DFT results

HSE06 run on V8O [P42/mnm] finished: unit cell volume (18 atoms) = 219.0 Å³
PBE run on orthorhombic TiCoSi [Pnma] finished: unit cell volume (Z = 4) = 156.5 Å³, volume per atom = 13.04 Å³
r2SCAN+SOC run on Mo4AlPt3 [Amm2] finished: unit cell volume = 242.3 Å³, number of formula units Z = 2
MS0 run on orthorhombic PbSn [Pmma] finished: unit cell volume = 151.3 Å³, number of formula units Z = 2